At the optPBE-vdW level, trigonal Ti3NbS8 (space group P-3m1) shows a unit cell volume of 239.4 Å³ and a number of atoms in the cell of 12. At the r2SCAN+D3(BJ)-ATM level, corundum-type Ti2O3 (space group R-3c) shows a unit cell volume (hexagonal axes, 30 atoms) of 307.4 Å³. At the r2SCAN+rVV10 level, CsNaO (space group Pmn21) shows a unit cell volume of 134.5 Å³ and a number of atoms in the cell of 6. According to SevenNet-l3i5 (machine-learned potential), KZrSbO5 (space group C2/c) has a unit cell volume (32 atoms) of 527.7 Å³. At the MACE-MPA-0+D3(BJ) (machine-learned potential) level, monoclinic ordered La2Se0.75S2.25 (space group Pm) shows a unit cell volume (20 atoms) of 499.5 Å³. According to HSE06, tetragonal ZrGe5N8 (space group I-4) has a unit cell volume (Z = 2) of 334.6 Å³ and a volume per atom of 11.95 Å³. According to PBEsol, CaF2-type PtGa2 has a unit cell volume of 207.5 Å³ and a number of formula units Z of 4. At the PBEsol level, cubic Si7C (space group P-43m) shows a unit cell volume (8 atoms) of 137.5 Å³.